First-principles data

TlAs4O6I in P6/mmm by r2SCAN+rVV10 -> ΔEf -1.2 eV/atom
monoclinic Ca5Mg in C2/m by LDA (remark: doubtful: it includes the strain energy of another functional's geometry) -> ΔEf 0.0 eV/atom
tetragonal CaCeH5 in I4_1md by r²SCAN -> ΔEf -0.6 eV/atom
Sc2Al in I4/mmm by GGA-PBEsol -> ΔEf -0.3 eV/atom
Ba2PdCu in Amm2 by TM (remark: doubtful: it includes the strain energy of another functional's geometry) -> ΔEf -0.2 eV/atom
tetragonal RbSrSb in P4/nmm by rSCAN -> ΔEf -0.9 eV/atom
monoclinic Cu2ZrSeS2 in C2/m by r²SCAN -> ΔEf -1.0 eV/atom
tetragonal Ti2RuO6 in P4_2/mnm by r²SCAN -> ΔEf -2.6 eV/atom
TaW3Mo4 in Immm by MS-B86bl (remark: doubtful: it includes the strain energy of another functional's geometry) -> ΔEf -0.1 eV/atom
monoclinic BiIrO4 in P2_1/c by r²SCAN -> ΔEf -1.0 eV/atom
rhombohedral Li2MgCdN2 in R3m by optB88-vdW -> ΔEf -0.6 eV/atom
tetragonal Ba2SnMo2N4 in I4/mmm by r²SCAN -> ΔEf -0.6 eV/atom